DFT results

* strontium bromide in Pnma: r2SCAN+rVV10 C44 9.2 GPa, C55 9.0 GPa, C66 13.9 GPa
* rubidium hypophosphite in Pnma, conduction electrons: HSE06+SOC maximum PF/τ at room temperature 11 ×10¹⁰ W/(m K² s), maximum PF/τ at 600 K 29 ×10¹⁰ W/(m K² s), maximum PF/τ at 900 K 47 ×10¹⁰ W/(m K² s)
* GST124 in R3m: r2SCAN+rVV10 and r2SCAN (remark: signs depend on the cell's orientation) e15 component of the piezoelectric stress tensor -0.39 C/m², e22 component of the piezoelectric stress tensor -0.64 C/m², e31 component of the piezoelectric stress tensor -0.04 C/m², e33 component of the piezoelectric stress tensor 0.61 C/m²
* 2H-vanadium ditelluride in P63/mmc: HSEsol max. atomic spin moment ms 1.473 μ_B
* In2ZnCu2S5 in Cm, conduction electrons: r2SCAN+SOC (remark: The undoped crystal's own electrons and holes change the coefficient by 10 μV/K or more up to 10¹⁸ per cm³ at 600 K and up to 10¹⁹ at 900 K, and the second set's often at heavier doping and lower temperature too. Those values hang on the gap, and on giving electrons and holes the same relaxation time. r2SCAN usually makes a gap too narrow. HSE06 gives these bands a gap of 1.17 eV) S (900 K, doping 1e+18 cm⁻³) -150 μV/K, S (900 K, doping 1e+19 cm⁻³) -168 μV/K, S (900 K, doping 1e+20 cm⁻³) -79 μV/K
* sodium tetratungstate in C2/m, conduction electrons: HSE06+SOC maximum PF/τ at room temperature 9.8 ×10¹⁰ W/(m K² s), maximum PF/τ at 600 K 19 ×10¹⁰ W/(m K² s), maximum PF/τ at 900 K 26 ×10¹⁰ W/(m K² s)
* V3ZnO7 in Pnma: PBEsol+DMFT at 600 K DMFT magnetic-ion character of the band-edge states (lesser of the two edge values, 0 if there is no gap or a broad band defines it) 81 %
* Ca2Ag3Zn2 in C2/m: DFT-r2SCAN (ρλ)_max (worst transport axis) 21.4 ×10⁻¹⁶ Ω m²
* Ta3N5 in Cmcm, Ru on Ta's site, site 8f at 0 0.13 0.56: r2SCAN with HSE06 band edges (+/0) CTL above the VBM 0.80 eV, (+/0) CTL below the CBM 1.43 eV, (0/-) CTL above the VBM 1.42 eV, (0/-) CTL below the CBM 0.82 eV
* C10H12N2O11S2U in P-1: r2SCAN+rVV10 distance to the convex hull 155 meV atom⁻¹, cohesion energy 5.01 eV/atom, crystallographic density Dx 2.67 g/cm^3, formation enthalpy with spin-orbit coupling -0.846 eV/atom
* TiAg2TeO6 in R3: DFT-r2SCAN powder SHG coefficient 6.11 pm/V, max. d_SHG (all polarizations parallel) 8.03 pm/V, Miller coefficient 0.087 pm/V
* Zr2N2Te in P63/mmc: DFT-HSE06 calculated Eg 0.00 eV
* Rh2La2Sb in Immm: DFT-HSE06 (remark: doubtful: it includes the strain energy of another functional's geometry) ΔHf -1.10 eV/atom
* Cu2RhGa in F-43m: DFT-r2SCAN σ_abs/V for a small spherical nanoparticle in water at λ = 400–700 nm 24 μm²/μm³, σ_abs/V for a small spherical nanoparticle in water at λ = 700–1350 nm 6.0 μm²/μm³
* BaSr2F6 in I4/mmm, at 300 K: DFT-r2SCAN intragranular κ_lat along the a axis (grain size 100 nm) 4.5 W m-1 K-1, κL along b in a single 100 nm grain 4.5 W m-1 K-1, lattice thermal conductivity κL of an individual 100 nm crystallite along the c axis 2.6 W m-1 K-1
* WTaO5 in C2/c, (11-1) facet, terminated by a half-occupied layer of W over O, from the bulk band edges: r2SCAN+U surface IP 6.34 eV